formula & symmetry & functional & density of electronic states at ε$_F$ [per eV per atom] \\
\hline
Cu$_3$Ga$_7$Se$_{12}$ & No. 8 & DFT (r2SCAN) & 0.018 \\
HfZrBiAs & No. 186 & DFT (r2SCAN) & 0.26 \\
Mg$_6$Cu$_2$Zn & No. 71 & DFT (r2SCAN) & 0.34 \\
NiRh$_5$S$_8$ & No. 216 & DFT (r2SCAN) & 0.66 \\
ScHf$_3$N & No. 31 & DFT (r2SCAN) & 0.68 \\
SrNi$_2$In$_9$ & No. 191 & DFT (r2SCAN) & 0.41 \\
TaPdAu$_2$ & No. 11 & DFT (r2SCAN) & 0.46 \\
Cl₆HIr & C2/m, #12 & r²SCAN+rVV10 & 0.48 \\
Mg$_2$Pt$_3$Ge & No. 166 & DFT (r2SCAN) & 0.27 \\
HoCr$_6$Ge$_6$ & No. 38 & DFT (r2SCAN) & 0.32 \\
InGaSn & No. 69 & DFT (r2SCAN) & 0.42 \\
Ta$_3$V$_3$Ir$_2$ & No. 155 & DFT (r2SCAN) & 0.43 \\
Mg3AuN & Pm-3m & DFT (r2SCAN) & 0.26 \\
Nb2InB & R-3m & DFT (r2SCAN) & 0.23 \\